DFT results

| compound | space group | system | method | remark | result | expt. |
|---|---|---|---|---|---|---|
| EuCrF5 | P21/c | - | r2SCAN+U | - | shortest Cr–F bond length 1.90 Å; shortest Eu–F bond length 2.31 Å | - |
| orthorhombic ZnPd₃O₆ | Cmmm | - | DFT-r2SCAN | - | bulk modulus B0 202 GPa | - |
| tetragonal CuHg₂GaS₄ | I-42m | - | DFT-r2SCAN | without LO-TO splitting | highest phonon wavenumber at q = 0 (without LO–TO splitting) 320 1/cm | - |
| Bi6WO12 | R-3 | electrons | HSE06+SOC | - | (S²σ/τ)_max at T = 300 K subject to abs(S) ≥ 100 μV/K 4.1 ×10¹⁰ W/(m K² s) | - |
| rhombohedral KBi₂SbO₆ | R3 | - | r2SCAN shifted to the HSE06 gap+SOC | - | long-wavelength refractive index 2.26; high-frequency dielectric constant 5.11; real refractive index (589 nm) 2.40; optical birefringence (λ → ∞) 0.072; 589 nm birefringence 0.094; Abbe value 11 | - |
| monoclinic hafnium(IV) oxide | - | - | RS-DDH | - | calculated band gap 6.12 eV | band gap 5.7 eV (monoclinic) |
| rhombohedral FeCo₃Ge | R-3m | - | DFT-r2SCAN | - | highest magnetic moment on any atom 3.06 μB; saturation magnetisation μ_0M_s 1.49 T; magnitude of the spin polarisation of the Fermi-level density of states 4 %; energy gain of the FM state over the most stable alternative spin configuration 92 meV per magnetic atom | - |
| Mg5Se2Te3 | I-4m2 | - | DFT-r2SCAN | - | ε(0) 7.2 | - |
| tetragonal BeZnSn₂As₄(110) slab | I-42m | half a plane of As termination above BeZnAs₂, from the bulk band edges | DFT-r2SCAN | - | surface IP 5.14 eV | - |
| triclinic Gd₂NCl₃ | P-1 | - | DFT-r2SCAN | - | density 5.01 g/cm³; decomposition energy ΔEd (compound minus competing phases) 9 meV/atom; E_coh per atom 5.20 eV/atom | - |
| HgHI | C2 | - | r2SCAN+rVV10 | - | mean atomic volume 29.8 Å^3/atom | - |
| Mn2VSe6 | C2/m | at 300 K | r2SCAN+rVV10 | - | median group velocity of heat-carrying phonons along the direction of highest thermal conductivity 1.9 km/s; τ_median of heat carriers along the axis of largest κ 10 ps | - |
| trigonal YScPt₂Ga₂ | P-3m1 | - | DFT-r2SCAN | - | unscreened plasma frequency 4.90 eV; square root of the mean-square Fermi velocity 6.10 ×10⁵ m/s; product of resistivity and mean free path 13.0 ×10⁻¹⁶ Ω m²; min. plasma freq. 4.68 eV; maximum plasma energy ħω_p 5.32 eV; figure of merit ρλ along the optimal transport axis 10.2 ×10⁻¹⁶ Ω m² | - |
| Ti3GeN | Cmcm | - | DFT-r2SCAN | - | Drude plasma energy 3.3 eV; rms Fermi velocity √⟨v_F²⟩ 0.34 ×10⁶ m/s; density of states at the Fermi level for both spins 0.46 per eV per atom; electron–phonon mass-enhancement parameter λ 0.33; electron-phonon coupling parameter for transport 0.32; phonon energy at which the cumulative transport electron-phonon coupling reaches half its total 30 meV | - |
| cubic Cs₂PdF₆ | Fm-3m | - | DFT-PBEsol | - | density 4.520 g/cm³; mean nearest-neighbour (NN) spacing 2.200 Å; cell length a 8.940 Å; avg. NN distance at the Pd site (6 neighbors) 1.921 Å | a = 9.01 Å (cubic) |
| Sc3Zn2Ga | P-3m1 | +0.8% biaxial strain in the (0001) plane | DFT-PBEsol | - | lowest zone-center optical phonon frequency (negative if imaginary) 100.4 1/cm | - |
| Pb4SSe3 | Imm2 | Sb substituting for Pb (site 2 of 3), 1 in 16 | DFT-HSE06 | doubtful: it includes the strain energy of another functional's geometry | substitution energy E_sub 1.67 eV | - |
| orthorhombic LaIBr₂ | Cmcm | - | r2SCAN+rVV10 | - | occupied Br 4p band center relative to the valence band maximum -2.43 eV | - |
| hexagonal CaRh₃Sn₂ | P6mm | - | DFT-r2SCAN | - | calculated fundamental gap including spin–orbit effects 0.00 eV | - |
| tetragonal Ca₂Zn₇Al(112) slab | P-4m2 | - | DFT-PBEsol | - | electron work function 3.84 eV | - |
| film of cubic CoSi₂(111) on hexagonal BN(0001) | - | - | r2SCAN+rVV10 | - | smallest cross-interface atomic separation 3.46 Å; interface dipole 0.49 eV | - |
| LaYO2(O2) | Cm | Sr on La's site | r2SCAN, against HSE06's band edges | - | acceptor CTL w.r.t. VBM 1.32 eV; depth ΔE of the deepest defect level from the closer of Ec and Ev 1.32 eV | - |
| Ir(111)/TaC(001) | - | - | r2SCAN+rVV10 | - | equilibrium interface separation deq 2.17 Å | - |
| hexagonal Ti₃Ni₂Au₃ | P-62m | - | DFT-r2SCAN | - | resistivity × MFP, worst axis 33.0 ×10⁻¹⁶ Ω m² | - |